DFT results

Within DFT-r2SCAN, orthorhombic PtGeTe (No. 29) is found to have a main component V_zz of the EFG tensor at Ge of 12.4 ×10²¹ V/m², an asymmetry parameter of the electric field gradient at Ge of 0.18, a Ge quadrupolar coupling magnitude of 58.9 MHz, a maximum germanium nuclear quadrupole resonance (NQR) frequency of 9.79 MHz, a main component V_zz of the EFG tensor at Te of -6.60 ×10²¹ V/m² and an asymmetry parameter of the electric field gradient at Te of 0.31.
BaPbOsO6 (P312) was studied in DFT-r2SCAN, where its ab-plane effective electron mass equals 2.4 m_0 and its electron effective mass along c equals 4.0 m_0.